DFT results

* L12 NbCo3: r2SCAN meta-GGA volume of the conventional unit cell 46.67 Å³, number of atoms in the cell 4
* Ti4GaGeN2 in P-6m2: PET-OMAD-S (machine-learned potential) cell volume 100.4 Å³, number of atoms in the cell 8
* rock-salt LiBr in Fm-3m: PBE+D3(BJ) unit cell volume 155.8 Å³, number of formula units Z 4
* Ca2AlF8 in C2/m: r²SCAN+D3(BJ) conventional cell volume 274.6 Å³, number of formula units Z 2, volume per atom 12.48 Å³
* trigonal tellurium: rVV10 cell volume 107.2 Å³, number of atoms in the cell 3
* Bi2MgTe4 in R-3m, No. 166: r²SCAN+rVV10 conventional cell volume (hexagonal axes) 692.2 Å³, number of formula units Z 3
* GdAuPb in F-43m, No. 216: GGA-PBE unit cell volume 329.5 Å³, number of formula units Z 4
* Ta5W4Ru in P4/mmm, No. 123: HISS unit cell volume (10 atoms) 164.7 Å³